CaPdBN (P4/nmm) / HSE06+SOC / intrinsic Seebeck coefficient at room temperature with DOS scattering -81 μV K⁻¹ / intrinsic Seebeck coefficient at 600 K with DOS scattering -56 μV K⁻¹ / intrinsic Seebeck coefficient at 900 K with DOS scattering -30 μV K⁻¹
TiNi2Si2 (I4/mmm, tetragonal) / r2SCAN / DOS near E_F (about ±0.4 eV) 0.653 states/eV per atom